Simulation summary

tetragonal Ba2ScTaO6 (P4/mmm, no. 123) by MACE-MPA-0 (machine-learned potential) → unit cell volume 145.0 Å³, number of formula units Z 1
tetragonal FePd2Ni (I4/mmm, no. 139) by EAM (force field) → unit cell volume (8 atoms) 106.0 Å³
cubic Ti3Ge (Pm-3n, no. 223) by PBEsol → unit cell volume 124.0 Å³, number of atoms in the cell 8
tetragonal YMnPO (P4/nmm, no. 129) by r²SCAN → unit cell volume (Z = 2) 129.4 Å³
orthorhombic LaZrNO2 (Pmma, no. 51) by PBEsol → unit cell volume (10 atoms) 141.6 Å³, volume per atom 14.16 Å³
PbGeSi (P3m1) by PBEsol → unit cell volume 324.5 Å³, number of formula units Z 4
tetragonal VTa8 (I4/mmm, no. 139) by vdW-DF2 → unit cell volume 334.2 Å³, number of atoms in the cell 18
Y3O4Cl (R-3m) by r2SCAN+rVV10 → unit cell volume (hexagonal axes, Z = 6) 742.6 Å³
chalcopyrite BeCN2 by PBEsol → unit cell volume (16 atoms) 97.18 Å³
cubic NaI (Fm-3m, no. 225) by PBE+D3(BJ) → unit cell volume 261.7 Å³, number of formula units Z 4
cubic ErPdSb (F-43m, no. 216) by vdW-DF2 → unit cell volume 308.0 Å³, number of atoms in the cell 12, volume per atom 25.67 Å³
rhombohedral Sb4Te3Se3 (R3m, no. 160) by r2SCAN+rVV10 → unit cell volume (hexagonal axes) 901.2 Å³, number of formula units Z 3
LiPuAg2Sb2 (P-3m1) by r²SCAN → unit cell volume (6 atoms) 136.7 Å³, volume per atom 22.79 Å³
monoclinic PbZnO2 (P21/m, no. 11) by MACE-MPA-0+D3(BJ) (machine-learned potential) → unit cell volume 132.4 Å³, number of atoms in the cell 8, volume per atom 16.55 Å³
monoclinic Ag5Sn (C2, no. 5) by PBEsol → unit cell volume (12 atoms) 211.0 Å³
tetragonal TaTe4 (P4/mcc, no. 124) by PBEsol → unit cell volume 285.1 Å³, number of atoms in the cell 10
layered hexagonal AlN (P63/mmc, no. 194) by AM05 → unit cell volume 39.05 Å³, number of atoms in the cell 4
trigonal La2Ni2Pd2Zn3Ge3 (P-3m1, no. 164) by PBE → unit cell volume (Z = 1) 218.4 Å³
rhombohedral Au2GaSb (R3m, no. 160) by HISS+SOC → unit cell volume (hexagonal axes) 252.4 Å³, number of atoms in the cell 12, volume per atom 21.04 Å³
MoP2 (Cmc21) by SevenNet-l3i5 (machine-learned potential) → unit cell volume (Z = 4) 179.0 Å³
Mn13CoIr2 (P4/mmm) by HSE03 (remark: doubtful: it relaxed to a cell whose proportions differ from the given one's by over 8%) → unit cell volume 258.0 Å³, number of atoms in the cell 16, volume per atom 16.13 Å³
orthorhombic InAl2PSb2 (Imm2, no. 44) by r²SCAN → unit cell volume (12 atoms) 335.1 Å³
orthorhombic GaAlB2P4 (Imm2, no. 44) by rev-vdW-DF2 → unit cell volume (16 atoms) 321.7 Å³
orthorhombic YCu2Si (Cmcm, no. 63) by r²SCAN → unit cell volume (160 atoms) 2696 Å³
monoclinic C38H22 (P21/c, no. 14) by r2SCAN+D3(BJ) → unit cell volume (120 atoms) 1224 Å³
ZrGa2-type TiAl2 by r²SCAN → unit cell volume 188.5 Å³, number of atoms in the cell 12, volume per atom 15.71 Å³
Fe2Co3 (I4/mmm) by MEAM (force field) → unit cell volume (10 atoms) 115.3 Å³
orthorhombic TlMnVS3 (Cmcm, no. 63) by r²SCAN → unit cell volume 506.2 Å³, number of formula units Z 4
cubic Li3Mg (Fm-3m, no. 225) by LDA → unit cell volume (Z = 4) 302.2 Å³, volume per atom 18.89 Å³
monoclinic Zn15Sn8GeO32 (C2/m, no. 12) by r2SCANh → unit cell volume 1304 Å³, number of atoms in the cell 112, volume per atom 11.64 Å³
SnHf3O8 (C2/m) by PBE → unit cell volume 304.8 Å³, number of formula units Z 2
hexagonal Sc6PtSe2 (P-62m, no. 189) by LDA → unit cell volume (Z = 1) 170.1 Å³, volume per atom 18.90 Å³